DFT results

DFT (PBEsol) predicts that silver thallium vanadium fluoride (AgTlVF₆) (space group F4̄3m, No. 216) (remark: another spin order may be lower) has a total spin moment per formula unit of 1.00 μB.
r²SCAN+rVV10 predicts that sodium thallium selenide (Na₇TlSe₂) (space group I4/mmm, No. 139) has a total magnetic moment per formula unit of 0.00 μB.
HSEsol predicts that cesium indium chloride (CsInCl₃) (space group Fm3̄m, No. 225) has a magnetic moment of 0.00 μB per formula unit.
hybrid DFT (HSE06) predicts that samarium nickel silicide (SmNiSi) (space group I4₁md, No. 109) (remark: another spin order may be lower) has a magnetic moment of 5.12 μB/formula unit.
DFT (r2SCAN) gives Mn₆C₂N (space group P3̄1m, No. 162) a total magnetic moment of 15.51 μB per formula unit.
DFT (r2SCAN) gives Ra2SI2 (space group P-3m1) a total spin moment of 0.00 μB/formula unit.
revTPSS predicts that FeIr₅ intermetallic (space group Cmmm, No. 65) has a magnetic moment per formula unit of 0.00 μB.
DFT (r2SCAN) predicts that VCoCuAl intermetallic (space group P4mm, No. 99) (remark: another spin order may be lower) has a magnetic moment of 1.71 μB/formula unit.
DFT (PBE) gives Hf₃CrMn₂ intermetallic (space group Fd3̄m, No. 227) (remark: another spin order may be lower) a magnetic moment per formula unit of 0.82 μB.
r²SCAN+rVV10 gives mercury cadmium selenide (HgCd₃Se₄) (space group P4̄3m, No. 215) a total spin moment per formula unit of 0.00 μB.
DFT (r2SCAN) gives copper zinc tungsten oxide (Cu₂ZnWO₅) (space group P4/n, No. 85) a magnetic moment of 0.00 μB/formula unit.
DFT (r2SCAN) predicts that thallium actinium neptunium oxide (Tl₂AcNp₃O₁₂) (space group R3̄m, No. 166) has a magnetic moment of 0.00 μB/formula unit.
PBE+U predicts that strontium lanthanum nickel oxide (SrLaNi₃O₇) (space group Cm, No. 8) has a magnetic moment of 0.00 μB/formula unit.
r²SCAN+rVV10 gives lanthanum zinc chloride (La₃ZnCl₃) (space group Pm3̄m, No. 221) a magnetic moment of 0.00 μB per formula unit.
r²SCAN+rVV10 gives Ni4Sb3Te5 (space group R3) a net magnetic moment of 0.00 μB/formula unit.
HSEsol gives Mg4Zn12Te15Se (space group Cm) a net magnetic moment of 0.00 μB/formula unit.
optB88-vdW gives NiVBaAsP (space group C222₁, No. 20) (remark: another spin order may be lower) a total magnetic moment of 1.02 μB per formula unit.
PBE+U gives strontium nickel fluoride (SrNiF₄) (space group Cmc2₁, No. 36) a total spin moment of 0.00 μB per formula unit.
DFT (PBE) predicts that BeF2 (space group I-42d) has a net magnetic moment of 0.00 μB per formula unit.
optB86b-vdW predicts that mercury tin fluoride (HgSnF₆) (space group R3̄, No. 148) has a net moment per formula unit of 0.00 μB.
DFT (r2SCAN) gives Ba₂Ni₃Ir₅ intermetallic (space group R3̄m, No. 166) (remark: the magnetic order is undecided) a total magnetic moment per formula unit of 0.35 μB.
r²SCAN+rVV10 gives potassium gadolinium telluride (KGdTe₂) (space group R3̄m, No. 166) a total spin moment per formula unit of 0.00 μB.
r²SCAN+U predicts that sodium manganese osmium oxide (Na₂MnOsO₆) (space group I4/m, No. 87) has a total spin moment of 3.47 μB per formula unit.
DFT (r2SCAN) predicts that FeAl3 (space group P42/mnm) has a magnetic moment per formula unit of 0.00 μB.
DFT (r2SCAN) gives thallium titanium tantalum oxide (TlTiTaO₅) (space group Pnma, No. 62) a magnetic moment of 0.00 μB/formula unit.
optB86b-vdW gives GeS (space group P31c) a magnetic moment of 0.00 μB/formula unit.
rMS-RPBEl gives iron gallium boride (Fe₂GaB₂) (space group Cmmm, No. 65) a total spin moment of 2.94 μB/formula unit.
hybrid DFT (HSE06) predicts that tin molybdenum selenide (SnMo₃Se₈) (space group R3̄, No. 148) (remark: another spin order may be lower) has a total spin moment of 4.75 μB per formula unit.
DFT (r2SCAN) gives U2Mo2C3 (space group C2/m) a net moment per formula unit of 0.00 μB.
DFT (r2SCAN) predicts that lead copper scandium sulfide (PbCuScS₃) (space group Cmcm, No. 63) has a net magnetic moment of 0.00 μB per formula unit.
DFT (LDA) gives Ti4CrN4 (space group I4/m) a magnetic moment of 0.39 μB per formula unit.
DFT (PBEsol) gives MgMnSb2 (space group P4/nmm) a net magnetic moment of 0.00 μB per formula unit.